First-principles data

Calculations on DyPtF7 [P21/c] with r²SCAN yield a unit cell volume of 500.4 Å³ and a number of formula units Z of 4.
With HSE, we obtain for L12 FeNi$_3$ a cell volume of 45.04 Å³, a number of atoms in the cell of 4 and a volume per atom of 11.26 Å³.
With r²SCAN+rVV10, we obtain for Sr2Ni5Ge3 [R-3m] a volume of the unit cell (hexagonal axes) of 520.2 Å³, a number of atoms in the cell of 30 and a volume per atom of 17.34 Å³.
With HSE, we obtain for Al$_{10}$NbW [P312] a volume of the unit cell of 187.3 Å³, a number of atoms in the cell of 12 and a volume per atom of 15.60 Å³.
With r²SCAN, we obtain for CeThN2BrCl [P4mm] a cell volume of 120.8 Å³ and a number of formula units Z of 1.
Calculations on Pd$_2$Ni$_2$Pt$_4$Zn [Imm2] with GGA-PBEsol yield a unit cell volume (Z = 2) of 246.9 Å³.
Calculations on Au$_2$BaBP [I4mm] with OFR2 yield a cell volume V of 222.3 Å³, a number of atoms in the cell of 10 and a volume per atom of 22.23 Å³.
With r²SCAN, we obtain for Ir$_2$W [Fd$\bar{3}$m] a unit-cell volume (24 atoms) of 368.2 Å³.
Calculations on BiSb3S2Se2Te2 [Pm] with rev-vdW-DF2 yield a conventional cell volume (Z = 1) of 290.6 Å³.
Calculations on MgGeAsP [I2$_1$2$_1$2$_1$] with GGA-PBEsol yield a unit cell volume (16 atoms) of 371.3 Å³.
With r²SCAN, we obtain for Pt6Se [R-3m] a cell volume V (hexagonal axes, 21 atoms) of 331.7 Å³.
Calculations on Ni2Al5 [C2/m] with GGA-PBEsol yield a cell volume V of 192.9 Å³, a number of atoms in the cell of 14 and a volume per atom of 13.78 Å³.
With HSE, we obtain for PtV$_2$Ti$_2$ [I4/mmm] a conventional cell volume of 146.4 Å³ and a number of atoms in the cell of 10.
With GGA-PBEsol, we obtain for Au$_2$Ag$_6$Li$_3$ [C2/m] a cell volume of 350.9 Å³ and a number of formula units Z of 2.
Calculations on Hf6FeSb2 [P-62m] with GGA-PBE yield a unit cell volume (Z = 1) of 186.5 Å³.
With GGA-PBEsol, we obtain for Ba$_4$H$_4$At$_3$Br [I4mm] a unit-cell volume (24 atoms) of 674.5 Å³.
Calculations on AlInSrSe$_4$ [P4/nbm] with HSE yield a volume of the unit cell (Z = 2) of 405.4 Å³.
With r²SCAN, we obtain for TcTa$_7$LaSr$_{15}$O$_{24}$N$_8$ [P1] a cell volume V of 821.0 Å³, a number of atoms in the cell of 56 and a volume per atom of 14.66 Å³.
Calculations on GaPt$_2$Sc$_3$ [Immm] with GGA-PBEsol yield a unit cell volume (12 atoms) of 219.1 Å³.
With r²SCAN, we obtain for WNbTa$_4$ [C2/m] a unit cell volume of 211.5 Å³ and a number of atoms in the cell of 12.
Calculations on Cs2KInCl6 [Fm-3m] with PET-OMat-S (machine-learned potential) yield a volume of the conventional unit cell (40 atoms) of 1388 Å³ and a volume per atom of 34.69 Å³.
Calculations on Pt$_6$VTa [Cmmm] with HSE12s (remark: doubtful) yield a unit-cell volume (Z = 2) of 243.0 Å³ and a volume per atom of 15.19 Å³.
Calculations on InY$_6$La [P4/mmm] with r²SCAN yield a unit cell volume (Z = 1) of 254.6 Å³.
Calculations on GaAu$_6$Pd [I4/mmm] with OFR2 yield a volume of the unit cell of 265.2 Å³ and a number of atoms in the cell of 16.
With r²SCAN, we obtain for Cs2ReF6 [P-3m1] a cell volume of 170.4 Å³, a number of formula units Z of 1 and a volume per atom of 18.93 Å³.
With r²SCAN+rVV10, we obtain for Ca8As5H [I-4] a volume of the unit cell of 691.9 Å³ and a number of atoms in the cell of 28.
Calculations on Bi$_7$Sb [R3m] with r²SCAN yield a conventional cell volume (hexagonal axes) of 871.5 Å³, a number of atoms in the cell of 24 and a volume per atom of 36.31 Å³.
With r²SCAN, we obtain for Nb$_3$Sc$_6$C$_8$ [P1] a unit cell volume of 219.3 Å³ and a number of formula units Z of 1.
Calculations on CuGeP$_2$ [Fdd2] with GGA-PBEsol yield a volume of the conventional unit cell of 593.2 Å³ and a number of atoms in the cell of 32.
With r²SCAN+D3(BJ), we obtain for In$_2$SiGeS$_6$ [Cm] a cell volume V of 444.6 Å³ and a number of atoms in the cell of 20.
Calculations on Sn$_2$Sc$_2$O$_7$ [C2/m] with r²SCAN yield a unit cell volume (22 atoms) of 318.6 Å³.
With GGA-PBE, we obtain for rock-salt gallium(III) phosphide [Fm$\bar{3}$m] a cell volume V (Z = 4) of 137.6 Å³.